crystal & symmetry & theory & remark & result \\
\hline
Co2Ni3PtSi6 & Pm & r2SCAN & - & unit cell volume 141.3 Å³; number of formula units Z 1 \\
tetragonal NpRhGa5 & P4/mmm & r2SCAN & - & cell volume (7 atoms) 126.8 Å³ \\
cubic NbMoRuIr & F-43m & PET-OMat-S (machine-learned potential) & - & volume of the conventional unit cell (Z = 4) 249.8 Å³ \\
tetragonal Cs2Ga3 & I4/mmm & PBEsol & - & unit cell volume (Z = 4) 613.1 Å³ \\
MgY3O & Pm-3m & LDA & - & volume of the unit cell (5 atoms) 105.4 Å³ \\
orthorhombic MoAl & Cmcm & PET-OMat-S (machine-learned potential) & - & volume of the unit cell 122.7 Å³; number of formula units Z 4; volume per atom 15.33 Å³ \\
Al4AuCu & I422 & EAM (force field) & - & cell volume (12 atoms) 207.2 Å³ \\
B3AsPSb & Cm & PET-OMat-S (machine-learned potential) & - & volume of the unit cell (12 atoms) 173.8 Å³ \\
MgZnO2 & Pmc21 & MACE-MPA-0+D3(BJ) (machine-learned potential) & - & unit cell volume 95.67 Å³; number of atoms in the cell 8 \\
KTP-type KGeO(PO4) & - & r2SCAN & - & volume of the unit cell 801.3 Å³; number of formula units Z 8 \\
rhombohedral LaErAl4 & R-3m & r2SCAN & - & cell volume (hexagonal axes, 36 atoms) 753.8 Å³ \\
FePd & Pm-3m & PBEsol & not the ground state & volume of the unit cell 27.19 Å³; number of formula units Z 1 \\